{"compound": "P4/mmm TiAl(101) on R-3m Bi2Te3(0001)", "method": "r²SCAN+rVV10", "shortest interatomic distance across the interface [angstrom]": 2.62}
{"compound": "hexagonal PtSn (10-11) deposited on tetragonal BaHI (001)", "method": "r²SCAN+rVV10", "shortest interatomic distance across the interface [angstrom]": 2.69, "interface dipole barrier [eV]": 0.43}
{"compound": "P41212 SiO2(100) on Pm-3m BaSnO3(110)", "method": "r²SCAN+rVV10", "shortest interatomic distance across the interface [angstrom]": 1.62, "interface dipole barrier [eV]": 1.77}
{"compound": "hexagonal Ti (10-10) deposited on PbFCl-type LaSF (001)", "method": "r²SCAN+rVV10", "shortest interatomic distance across the interface [angstrom]": 2.36, "interface dipole barrier [eV]": -0.34}
{"compound": "cubic MgAl2O4 (100) deposited on tetragonal AgGaS2 (101)", "method": "r²SCAN+rVV10", "shortest interatomic distance across the interface [angstrom]": 1.84}
{"compound": "Fm-3m Ag(100) on C2/m BiS2(10-1)", "method": "r²SCAN+rVV10", "shortest interatomic distance across the interface [angstrom]": 2.54}
{"compound": "Im-3m Nb(110) on P21/m V2O5(001)", "method": "r²SCAN+rVV10", "shortest interatomic distance across the interface [angstrom]": 1.96, "interface dipole barrier [eV]": -2.40}
{"compound": "face-centered cubic Al (111) deposited on α-GaF3 (0001)", "method": "r²SCAN+rVV10", "shortest interatomic distance across the interface [angstrom]": 1.72}
{"compound": "CuAu-I-type MnPt (001) deposited on orthorhombic Bi2TeO5 (100)", "method": "r²SCAN+rVV10", "shortest interatomic distance across the interface [angstrom]": 2.00, "interface dipole barrier [eV]": -0.108}
{"compound": "B2 PrCd (110) deposited on cubic BP (110)", "method": "r²SCAN+rVV10", "shortest interatomic distance across the interface [angstrom]": 2.50, "interface dipole barrier [eV]": -1.98}
{"compound": "trigonal Sb2Te (0001) deposited on trigonal SrMg2N2 (0001)", "method": "r²SCAN+rVV10", "shortest interatomic distance across the interface [angstrom]": 3.00, "interface dipole barrier [eV]": 0.99}
{"compound": "body-centered cubic Li (110) deposited on bixbyite Lu2O3 (110)", "method": "r²SCAN+rVV10", "shortest interatomic distance across the interface [angstrom]": 1.89, "interface dipole barrier [eV]": 2.01}
{"compound": "cubic ZnAl2O4 (111) deposited on cubic MgAl2O4 (111), fit 3", "method": "r²SCAN+rVV10", "shortest interatomic distance across the interface [angstrom]": 1.90}
{"compound": "tetragonal InBi (001) deposited on cubic CaSe (100)", "method": "r²SCAN+rVV10", "shortest interatomic distance across the interface [angstrom]": 3.51, "interface dipole barrier [eV]": 0.33}
{"compound": "P63/mmc Ti2AlC(0001) on P-3m1 CaZn2P2(0001)", "method": "r²SCAN+rVV10", "shortest interatomic distance across the interface [angstrom]": 2.53, "interface dipole barrier [eV]": 0.909}
{"compound": "cubic V3Sb (110) deposited on B3 AlSb (110)", "method": "r²SCAN+rVV10", "shortest interatomic distance across the interface [angstrom]": 2.46, "interface dipole barrier [eV]": -0.50}
{"compound": "body-centered cubic Mo (110) deposited on skutterudite IrSb3 (110)", "method": "r²SCAN+rVV10", "shortest interatomic distance across the interface [angstrom]": 2.62}
{"compound": "I4/mmm Pt2Si(100) on I4/mmm Ba2ZnN2(001)", "method": "r²SCAN+rVV10", "shortest interatomic distance across the interface [angstrom]": 3.28, "interface dipole barrier [eV]": 3.62}
{"compound": "NiAs-type RhTe (10-10) deposited on cubic Si (110), fit 2", "method": "r²SCAN+rVV10", "shortest interatomic distance across the interface [angstrom]": 2.35, "interface dipole barrier [eV]": -0.280}
{"compound": "hexagonal YSi2 (10-11) deposited on 4H SiC (11-20)", "method": "r²SCAN+rVV10", "shortest interatomic distance across the interface [angstrom]": 1.89, "interface dipole barrier [eV]": -0.817}
{"compound": "trigonal Ta2C (10-10) deposited on trigonal La2O2S (01-11)", "method": "r²SCAN+rVV10", "shortest interatomic distance across the interface [angstrom]": 2.02, "interface dipole barrier [eV]": 1.48}
{"compound": "413 MAX phase AlTi4N3 (0001) deposited on orthorhombic perovskite GdGaO3 (110)", "method": "r²SCAN+rVV10", "shortest interatomic distance across the interface [angstrom]": 2.01, "interface dipole barrier [eV]": 0.741}
{"compound": "orthorhombic Si2N2O (100) deposited on hexagonal MoS2 (0001)", "method": "r²SCAN+rVV10", "shortest interatomic distance across the interface [angstrom]": 2.74}
{"compound": "tetragonal NbP (001) deposited on D8m W5Si3 (110)", "method": "r²SCAN+rVV10", "shortest interatomic distance across the interface [angstrom]": 2.63}